formula & symmetry & theory & real part of the dielectric function at 633 nm & imaginary permittivity ε″ at 633 nm \\
\hline
BaLa2Mg2In2 & R-3m & DFT-r2SCAN & -2.9 & 23 \\
Ca2Au3Bi & Pmm2, no. 25 & DFT-r2SCAN & -1.7 & 12 \\